compound; symmetry; case; method; remark; result
BaInGaF6; P3m1; Sn on In's site; r2SCAN with HSE06 band edges; further charges may be stable; "ε(-/+) − Ev 3.00 eV; Ec − ε(-/+) 1.82 eV"
vanadium oxide V2O5; Pnma; Cl incorporated on the O sublattice, crystallographic site 4c, frac. coords. [0.29, 0.25, 0.88]; r2SCAN+rVV10 with HSE06 band edges; -; "ε(0/+) − Ev 2.65 eV; Ec − ε(0/+) 0.91 eV"
barium aluminum sulfide BaAl4S7; Pmn21; Ba monovacancy; r2SCAN with HSE06 band edges; further charges may be stable; "ε(-/2+) − Ev 0.74 eV; Ec − ε(-/2+) 3.41 eV; ε(2-/-) − Ev 1.29 eV; Ec − ε(2-/-) 2.87 eV"
Ag2ZnSiSe4; I-4; Si on Zn's site; HSE; -; "ε(0/2+) − Ev 1.24 eV; Ec − ε(0/2+) 0.74 eV"
AlSnSbO6; P-31c; Ga incorporated on the Sn sublattice; HSE; further charges may be stable; "ε(-/0) − Ev 0.94 eV; Ec − ε(-/0) 2.62 eV"
zincblende BAs; -; C incorporated on the As sublattice; HSE; -; "ε(-/0) − Ev 0.07 eV; Ec − ε(-/0) 1.76 eV"
baddeleyite (ZrO2); -; F incorporated on the O sublattice adjacent to Sc incorporated on the Zr sublattice; PBE0; -; ε(0/+) − Ev 0.68 eV
2H-WSe2; P63/mmc; As incorporated on the Se sublattice; r2SCAN+rVV10 with HSE06 band edges; -; "ε(-/0) − Ev 0.09 eV; Ec − ε(-/0) 1.41 eV"
Cd3Te2Se; Cc; Se monovacancy; r2SCAN+rVV10 with HSE06 band edges; -; "ε(0/2+) − Ev 0.70 eV; Ec − ε(0/2+) 0.77 eV"
strontium tantalum oxide Sr4Ta2O9; P63/m; O monovacancy, atomic position 12i: 0.08, 0.35, 0.6; r2SCAN with HSE06 band edges; -; "ε(+/2+) − Ev 3.31 eV; Ec − ε(+/2+) 2.58 eV; ε(0/+) − Ev 3.96 eV; Ec − ε(0/+) 1.92 eV; ε(-/0) − Ev 5.32 eV; Ec − ε(-/0) 0.57 eV"
CsLiSO4; Pnma; F incorporated on the O sublattice, crystallographic site 4c, frac. coords. [0.04, 0.25, 0.58]; r2SCAN with HSE06 band edges; The perfect crystal gains by a distortion that a defect or a carrier set off in another calculation, so it is probably unstable at 0 K, and these numbers are for the undistorted form; "ε(-/0) − Ev 3.74 eV; Ec − ε(-/0) 3.39 eV"
zircon-type HfSiO4; -; antisite Si on the Hf sublattice; PBE0; the host may rearrange around Si_Hf(+2); ε(+/2+) − Ev 0.78 eV